Computed values

Calculations on orthorhombic TaY3N4 in No. 65 with PET-OMAD-S (machine-learned potential) (remark: without LO-TO splitting) yield a highest optical phonon frequency at Γ of 599 1/cm.